We ran r²SCAN+rVV10 on SnP (R3m) and found that its cell volume (hexagonal axes, 12 atoms) is 319.2 Å³.
We ran r2SCAN meta-GGA on Li2AuAs (F-43m) and found that its cell volume V is 245.0 Å³ and its number of atoms in the cell is 16.
We ran r2SCAN meta-GGA on RhO2H (C2/m) and found that its cell volume (Z = 4) is 146.6 Å³.
When wurtzite ZnTe (P63mc) is calculated with bond-order (force field), the cell volume V (Z = 2) is 109.6 Å³ and the volume per atom is 27.41 Å³.
When Ca2Zn2SnN4 (R-3m) is calculated with r2SCAN meta-GGA, the unit-cell volume (hexagonal axes, 27 atoms) is 340.5 Å³.
When LiSn3BiTe5 (R3m) is calculated with DFT (PBEsol), the unit cell volume (hexagonal axes) is 908.3 Å³, the number of atoms in the cell is 30 and the volume per atom is 30.28 Å³.
We ran r2SCAN meta-GGA on LuHfN2 (R-3m) and found that its conventional cell volume (hexagonal axes) is 147.4 Å³ and its number of atoms in the cell is 12.
When ScAlSe3 (Ama2) is calculated with r²SCAN+rVV10, the conventional cell volume (20 atoms) is 528.0 Å³.
We ran PET-MAD-S 1.6 (machine-learned potential) on Cd2SnGeN4 (I-4) and found that its unit cell volume is 229.1 Å³ and its number of formula units Z is 2.
When Co2PdCuO (P4/mmm) is calculated with SevenNet-0 (machine-learned potential), the unit cell volume (5 atoms) is 59.10 Å³.
When BeCdSe2 (C2) is calculated with r2SCAN meta-GGA, the unit cell volume is 179.8 Å³, the number of atoms in the cell is 8 and the volume per atom is 22.48 Å³.
We ran r2SCAN meta-GGA on CdFe2S4 (I-4) and found that its unit cell volume is 316.0 Å³, its number of formula units Z is 2 and its volume per atom is 22.57 Å³.